Simulation summary

When a P-3m1 tantalum hemicarbide (10-10)/Cmcm SrSn(001) junction, fit 3 is calculated with r2SCAN+rVV10, the work of separation is 2.28 J/m², the shortest distance across is 2.45 Å and the contact potential is 0.440 eV.

We ran r2SCAN+rVV10 on a Cmcm thallium iodide (001)/Cmce phosphorus(010) junction and found that its work of separation is 0.31 J/m², its shortest distance across is 3.52 Å and its interface dipole is 0.03 eV.

When a P6_3/mmc molybdenum disulfide (0001)/R-3m Ba3As2O8(0001) junction is calculated with r2SCAN+rVV10, the work of separation is 0.322 J/m², the shortest distance across is 3.54 Å and the interface dipole is 0.475 eV.

We ran r2SCAN+rVV10 on R3m MoS2(0001) on Fd-3m MgAl2O4(111) and found that its work of separation is 0.86 J/m², its shortest distance across is 2.32 Å and its interface dipole is 1.14 eV.

We ran r2SCAN+rVV10 on an I-42d copper indium diselenide (110)/P-4m2 InGaP2(112) [zincblende (110)] junction, fit 2 and found that its work of separation is 1.44 J/m², its shortest distance across is 2.21 Å and its interface dipole is 0.09 eV.

When a Fm-3m nickel(100)/P2_13 ruthenium monosilicide (100) junction is calculated with r2SCAN+rVV10 (remark: this method failed a lab check: work of separation), the work of separation is 4.32 J/m².

When I41/amd HfSiO4(110) on C2/m Ga2O3(100) is calculated with r2SCAN+rVV10, the work of separation is 0.669 J/m², the shortest distance across is 2.01 Å and the interface dipole is -0.140 eV.

We ran r2SCAN+rVV10 on a Pm-3m thallium chloride (110)/P6_3/mmc molybdenum ditelluride (0001) junction and found that its work of separation is 0.325 J/m², its shortest distance across is 3.59 Å and its interface dipole is 0.141 eV.

When a P6_3/m Nb3Se4(10-10)/Fm-3m rubidium telluride (110) junction is calculated with r2SCAN+rVV10 (remark: this method failed a lab check: work of separation), the work of separation is 0.38 J/m².

We ran r2SCAN+rVV10 on a R-3m antimony telluride (0001)/Fm-3m germanium telluride (111) junction and found that its work of separation is 0.49 J/m² and its shortest distance across is 3.13 Å.

We ran r2SCAN+rVV10 on I-42d CuBS2(101) on Ia-3 Sc2O3(100) and found that its work of separation is 1.40 J/m², its shortest distance across is 1.86 Å and its interface dipole is 1.38 eV.

We ran r2SCAN+rVV10 on a P4_2/nmc hafnium oxide (101)/Fm-3m rubidium telluride (111) junction and found that its work of separation is 0.48 J/m², its shortest distance across is 2.87 Å and its interface dipole is 1.80 eV.